DFT results

PBEsol predicts that BaHOBr (P6_3mc) has a volume of the unit cell (Z = 2) of 182.3 Å³. r2SCAN predicts that Zr2ZnAl (Cmmm) has a unit cell volume (8 atoms) of 150.3 Å³. r2SCAN predicts that YIn2AlO6 (R3) has a cell volume V (hexagonal axes, 30 atoms) of 353.3 Å³. r2SCAN+rVV10 gives Mn(OH)4 (Pc) a unit cell volume (Z = 2) of 125.8 Å³. r2SCAN predicts that Tb2Au2Sn (P4/mbm) has a volume of the unit cell of 234.6 Å³ and a number of atoms in the cell of 10. PBEsol predicts that Zn8S6TeSe (Pm) has a cell volume V of 329.6 Å³ and a number of formula units Z of 1. r2SCAN+D3(BJ)-ATM predicts that ordered Ba0.5Sr0.5HfO3 (R3) has a unit-cell volume (hexagonal axes, 30 atoms) of 459.5 Å³. PBEsol gives ScInN2 (P3m1) a unit cell volume of 59.03 Å³ and a number of formula units Z of 1. r2SCAN gives Ba2H4P2O6(HPO4) (P1) a unit-cell volume (Z = 1) of 275.2 Å³. r2SCAN predicts that Cr3Te4 (R-3) has a unit cell volume (hexagonal axes, 42 atoms) of 968.2 Å³. r2SCAN gives Pb3ZrO6 (R3) a volume of the conventional unit cell (hexagonal axes) of 445.2 Å³, a number of formula units Z of 3 and a volume per atom of 14.84 Å³. r2SCAN gives Mn9Fe4Si3 (P-43m) a unit cell volume of 188.8 Å³, a number of atoms in the cell of 16 and a volume per atom of 11.80 Å³. r2SCAN gives Sc4S4Br (I4/m) a volume of the conventional unit cell of 361.4 Å³ and a number of formula units Z of 2. SevenNet-l3i5 (machine-learned potential) predicts that PbGeO2 (Cmc2_1) has a conventional cell volume of 274.1 Å³, a number of formula units Z of 4 and a volume per atom of 17.13 Å³. vdW-DF3-opt1 gives Ti3In (Fmmm) a unit-cell volume of 280.4 Å³ and a number of formula units Z of 4. r2SCAN+U predicts that FeCrO4 (Cmcm) has a unit cell volume of 285.1 Å³, a number of atoms in the cell of 24 and a volume per atom of 11.88 Å³. rVV10 predicts that ordered CoTeCl0.5Br0.5 (Pmm2) has a unit-cell volume of 137.8 Å³ and a number of atoms in the cell of 6. r2SCAN+rVV10 predicts that RbAuTiTe3 (P2_1/m) has a cell volume V (Z = 2) of 356.5 Å³. PBEsol predicts that ordered Si0.5Ge0.5 (P-3m1) has a conventional cell volume of 85.67 Å³, a number of atoms in the cell of 4 and a volume per atom of 21.42 Å³. PBEsol predicts that TiGa2Al (I4/mmm) has a unit cell volume (Z = 2) of 121.2 Å³. PBE+U predicts that Ca2PbV2O8 (R3m) has a conventional cell volume (hexagonal axes) of 549.1 Å³ and a number of formula units Z of 3. r2SCAN predicts that LuCu2GaS4 (I-4) has a unit cell volume (16 atoms) of 326.1 Å³. LDA gives CaV2Ga4 (I4/mmm) a conventional cell volume of 216.3 Å³, a number of formula units Z of 2 and a volume per atom of 15.45 Å³. r2SCAN gives Mo4Mn (I4/m) a cell volume (10 atoms) of 152.6 Å³. PBEsol predicts that Sc4TiMnCu6 (P-3m1) has a cell volume V of 180.6 Å³, a number of atoms in the cell of 12 and a volume per atom of 15.05 Å³. MACE-MPA-0 (machine-learned potential) predicts that Cu3Ni (Pm-3m) has a unit-cell volume of 46.87 Å³ and a number of formula units Z of 1. r2SCAN predicts that Y2O3 (Pbcn) has a volume of the conventional unit cell (Z = 4) of 282.0 Å³. HSE06 gives Li2SnTe3 (Cc) a conventional cell volume of 782.6 Å³ and a number of formula units Z of 4. r2SCAN+rVV10 predicts that AuBr3 (I4/mcm) has a volume of the unit cell of 994.9 Å³ and a number of atoms in the cell of 32. PBEsol gives AgCu9 (Cmmm) a unit-cell volume of 237.8 Å³ and a number of formula units Z of 2. MACE-MPA-0 (machine-learned potential) predicts that Co3Ge (Pm-3m) has a unit cell volume of 45.36 Å³ and a number of formula units Z of 1. r2SCAN gives Y2Zr7N10 (P63/mmc) a unit cell volume of 484.5 Å³ and a number of formula units Z of 2.